First-principles data

compound, space group, method, result
ordered Sr₀.₅Ca₀.₅SnTe₂, P2/m, r2SCAN+rVV10, root-mean-square displacement of tin atoms along a at 298 K 0.139 Å; √⟨u_b²⟩ of Sn at 298 K 0.135 Å; 298 K rms displacement ⟨u_c²⟩^(1/2) of tin atoms 0.136 Å; root-mean-square displacement of tellurium atoms along a at 298 K 0.112 Å; √⟨u_b²⟩ of Te at 298 K 0.106 Å; 298 K rms displacement ⟨u_c²⟩^(1/2) of tellurium atoms 0.109 Å
Gd2Mo3O12, C2/c, r2SCAN, root-mean-square displacement of gadolinium atoms along a at 298 K 0.078 Å; √⟨u_b²⟩ of Gd at 298 K 0.076 Å; 298 K rms displacement ⟨u_c²⟩^(1/2) of gadolinium atoms 0.080 Å; root-mean-square displacement of molybdenum atoms along a at 298 K 0.076 Å; √⟨u_b²⟩ of Mo at 298 K 0.088 Å; 298 K rms displacement ⟨u_c²⟩^(1/2) of molybdenum atoms 0.095 Å
AlAgSe₂, P4̄m2, r2SCAN+rVV10, 298 K rms displacement ⟨u_c²⟩^(1/2) of silver atoms 0.152 Å; u_rms of Ag perpendicular to c at 298 K 0.216 Å; 298 K rms displacement ⟨u_c²⟩^(1/2) of aluminum atoms 0.126 Å; u_rms of Al perpendicular to c at 298 K 0.118 Å; 298 K rms displacement ⟨u_c²⟩^(1/2) of selenium atoms 0.127 Å; u_rms of Se perpendicular to c at 298 K 0.134 Å
MnCa₂N₃, P1̄, r2SCAN, root-mean-square displacement of calcium atoms along a at 298 K 0.103 Å; √⟨u_b²⟩ of Ca at 298 K 0.080 Å; 298 K rms displacement ⟨u_c²⟩^(1/2) of calcium atoms 0.081 Å; root-mean-square displacement of manganese atoms along a at 298 K 0.072 Å; √⟨u_b²⟩ of Mn at 298 K 0.063 Å; 298 K rms displacement ⟨u_c²⟩^(1/2) of manganese atoms 0.063 Å
Mg₂Li₂Si₄O₁₁, P1̄, r2SCAN, root-mean-square displacement of lithium atoms along a at 298 K 0.151 Å; √⟨u_b²⟩ of Li at 298 K 0.160 Å; 298 K rms displacement ⟨u_c²⟩^(1/2) of lithium atoms 0.129 Å; root-mean-square displacement of magnesium atoms along a at 298 K 0.092 Å; √⟨u_b²⟩ of Mg at 298 K 0.092 Å; 298 K rms displacement ⟨u_c²⟩^(1/2) of magnesium atoms 0.068 Å
NiMoP₂, P6₃/mmc, r2SCAN, 298 K rms displacement ⟨u_c²⟩^(1/2) of molybdenum atoms 0.049 Å; u_rms of Mo perpendicular to c at 298 K 0.057 Å; 298 K rms displacement ⟨u_c²⟩^(1/2) of nickel atoms 0.060 Å; u_rms of Ni perpendicular to c at 298 K 0.073 Å; 298 K rms displacement ⟨u_c²⟩^(1/2) of phosphorus atoms 0.067 Å; u_rms of P perpendicular to c at 298 K 0.060 Å
InNbTe₂O₈, Pca2₁, r2SCAN, root-mean-square displacement of tellurium atoms along a at 298 K 0.079 Å; √⟨u_b²⟩ of Te at 298 K 0.076 Å; 298 K rms displacement ⟨u_c²⟩^(1/2) of tellurium atoms 0.080 Å; root-mean-square displacement of oxygen atoms along a at 298 K 0.097 Å; √⟨u_b²⟩ of O at 298 K 0.103 Å; 298 K rms displacement ⟨u_c²⟩^(1/2) of oxygen atoms 0.103 Å
wolframite TaInO₄, -, r2SCAN, root-mean-square displacement of oxygen atoms along a at 298 K 0.077 Å; √⟨u_b²⟩ of O at 298 K 0.077 Å; 298 K rms displacement ⟨u_c²⟩^(1/2) of oxygen atoms 0.075 Å